Simulation summary

| crystal | space group | method | result | lab value |
|---|---|---|---|---|
| Ba2ZnGeSi2 | Imm2 | PET-OMAD, harmonic (on a structure that the potential relaxed and DFT didn't) | upper-to-lower edge frequency ratio of the lowest phonon band gap (machine-learning potential, 1 if no gap) 1.05; zero-point energy from a machine-learned potential 26.9 meV atom⁻¹; vibrational contribution to the entropy at T = 298 K (ML potential) 237.0 J/(mol K); harmonic heat capacity at 298 K by a learned potential 141.6 J/(mol K) | - |
| CaAl2Si2-type BaCd2As2 | - | PBEsol | lowest optical phonon frequency at Γ (imaginary shown as negative) 54.91 cm^-1; linear CTE α_avg (300 K) 14.25 ppm/K; linear thermal expansion coefficient perpendicular to the c axis at 300 K 11.95 ppm/K; linear thermal expansion coefficient parallel to the c axis at 300 K 18.86 ppm/K; overall Grueneisen parameter (T = 300 K) 1.464; isobaric heat capacity C_p at T = 300 K 123.55 J/(mol K) | - |
| hexagonal CdS | P63/mmc | PBEsol | entropy at 298.15 K 77.72 J/(mol K) | CdS (P63mc): standard entropy 69 J/(mol K) (298 K) |
| tetragonal Cs4BaI6 | P4/mmm | r²SCAN+rVV10, harmonic, at constant volume | molar heat capacity at constant volume at 298 K (harmonic, r²SCAN) 273 J/(mol K) | - |
| rhombohedral CuMg2SbS4 | R3m | a learned potential, harmonic, on a structure that the potential relaxed and DFT didn't | upper-to-lower edge frequency ratio of the lowest phonon band gap (machine-learning potential, 1 if no gap) 1; zero-point energy from a machine-learned potential 35.0 meV atom⁻¹; vibrational contribution to the entropy at T = 298 K (ML potential) 252.0 J/(mol K) | - |
| monoclinic NaBO2 | P21/c | a learned potential, harmonic, on a structure that the potential relaxed and DFT didn't | upper-to-lower edge frequency ratio of the lowest phonon band gap (machine-learning potential, 1 if no gap) 1.15; zero-point energy from a machine-learned potential 99.2 meV atom⁻¹; vibrational contribution to the entropy at T = 298 K (ML potential) 70.4 J/(mol K) | NaBO2 (R-3c): standard entropy 73.5 J/(mol K) (298 K) |
| cubic LiCu2Al | Fm-3m | PBEsol | lowest optical phonon frequency at Γ (imaginary shown as negative) 138.9 cm^-1; linear CTE α_avg (300 K) 17.12 ppm/K; overall Grueneisen parameter (T = 300 K) 1.752; isobaric heat capacity C_p at T = 300 K 90.32 J/(mol K); entropy at 298.15 K 110.12 J/(mol K) | - |
| ZnNiF6 | P312 | PBEsol, harmonic | ratio of upper to lower edge frequency of the lowest phonon band gap (PBEsol, 1 if no gap) 1.27; ZPE (PBEsol) 58.3 meV atom⁻¹; PBEsol vibrational entropy S_vib at 298 K 171.2 J/(mol K); harmonic lattice specific heat at 298 K computed with the PBEsol functional 161.6 J/(mol K) | - |